Calculated properties

compound & symmetry & functional & result \\
\hline
Sc$_{4}$Ge$_{3}$ (scandium germanide) & I$\bar{4}$3d & r²SCAN+rVV10 & unit-cell volume 557.8 Å³; number of atoms in the cell 28; volume per atom 19.92 Å³ \\
BaAgP (barium silver phosphide) & P6$_{3}$/mmc & r²SCAN+rVV10 & unit-cell volume 154.3 Å³; number of formula units Z 2 \\
intermetallic Fe$_{2}$PtNi & Pmmm & MACE-MPA-0 (machine-learned potential) & cell volume V 51.48 Å³; number of atoms in the cell 4 \\
Zn2Hg4S3Te3 & P3m1 & PET-MAD-S 1.6 (machine-learned potential) & cell volume 338.5 Å³; number of atoms in the cell 12 \\
Ti$_{3}$AsSe$_{3}$ & P6$_{3}$/m & r²SCAN & unit cell volume (Z = 2) 308.0 Å³ \\
K$_{3}$P (potassium phosphide) & P6/mmm & LDA & cell volume (4 atoms) 170.1 Å³ \\
In$_{2}$AlN$_{3}$ (indium aluminum nitride) & P$\bar{3}$m1 & PBEsol+D3 & unit cell volume 66.96 Å³; number of formula units Z 1 \\
V$_{2}$C (vanadium carbide) & P$\bar{3}$m1 & r²SCAN & conventional cell volume (Z = 1) 32.34 Å³ \\
intermetallic AgCu$_{3}$Pt$_{2}$ & P3m1 & PET-OMat-S (machine-learned potential) & volume of the unit cell 85.10 Å³; number of formula units Z 1 \\
FrKAg2Te2 & P-3m1 & MS-B86bl & cell volume V (Z = 1) 220.5 Å³ \\
Sc3SnO & Pm-3m & vdW-DF3-opt2 & cell volume (5 atoms) 85.92 Å³ \\
intermetallic Ni$_{2}$AgCuIn$_{2}$ & P3m1 & MACE-MPA-0 (machine-learned potential) & volume of the conventional unit cell (6 atoms) 93.64 Å³ \\